First-principles data

non-crystalline ZrO$_2$, aluminum interstitial defect (Al$_{\mathrm{i}}$), site average
functional: HSE06
remark: this method failed its lab check; a learned potential made the glass; only 3 of 6 sites gave a value
defect U_eff, charge state +2: -0.56 eV

non-crystalline InGaZnO$_4$, gold interstitial defect (Au$_{\mathrm{i}}$), site average
functional: HSE06
remark: this method failed its lab check; a learned potential made the glass
defect U_eff, charge state +2: -0.50 eV
defect U_eff, charge state +1: 2.35 eV
defect U_eff, charge state 0: -1.06 eV